First-principles data

1. AlZr6O (space group R-3, #148): DFT (r2SCAN) σ_abs/V for a small spherical nanoparticle in water at λ = 400–700 nm 14 μm²/μm³, σ_abs/V for a small spherical nanoparticle in water at λ = 700–1350 nm 4.5 μm²/μm³
2. PtCaAs2 (space group P2/m, #10): DFT (r2SCAN) Im ε_inter at ħω = 0.5 eV 2.5, Im ε_inter at ħω = 0.75 eV 3.7, Im ε_inter at ħω = 1 eV 4.9, Im ε_inter at ħω = 1.25 eV 9.6, Im ε_inter at ħω = 1.5 eV 19, Im ε_inter at ħω = 2 eV 13
3. MnBi3Ag3Se8 (space group R-3m, #166): r2SCAN+rVV10 (remark: without LO-TO splitting) highest optical phonon frequency at Γ 212 cm⁻¹
4. SnCa3Se4 (space group Pm-3m, #221): DFT-PBEsol mass density 4.472 g/cm³, average nearest-neighbor distance ⟨dNN⟩ 2.953 angstrom, length of lattice vector a 5.906 angstrom, average distance between Sn and its 6 nearest neighbours 2.953 angstrom, average distance between Ca and its 6 nearest neighbours 2.953 angstrom
5. Zn5SeS3Te (space group Cm): DFT-PBEsol mass density 4.890 g/cm³, average nearest-neighbor distance ⟨dNN⟩ 2.363 angstrom, length of lattice vector a 20.41 angstrom, cell length b 3.930 angstrom, lattice parameter c 5.538 angstrom, interaxial angle β in the conventional cell 105.7 °
6. CeLa2K3S6 (space group C2/m, #12): hybrid DFT (HSE06) calculated band gap 3.03 eV
7. 6H-perovskite Ir2NiBa3O9: r2SCAN+U average second-order on-site IFC of Ba atoms 82 N/m, average second-order on-site IFC of Ni atoms 142 N/m, average second-order on-site IFC of Ir atoms 617 N/m, average second-order on-site IFC of O atoms 159 N/m
8. BiAg3S3 (space group R3c, #161): r2SCAN + spin-orbit coupling (remark: The undoped crystal's own electrons and holes change the coefficient by 10 μV/K or more up to 10¹⁸ per cm³ at 900 K, and the second set's often at heavier doping and lower temperature too. Those values hang on the gap, and on giving electrons and holes the same relaxation time. r2SCAN usually makes a gap too narrow. HSE06 gives these bands a gap of 1.28 eV) σ/τ (undoped, 600 K) 0.0027 ×10¹⁸ per Ω m s, σ/τ (undoped, 900 K) 0.059 ×10¹⁸ per Ω m s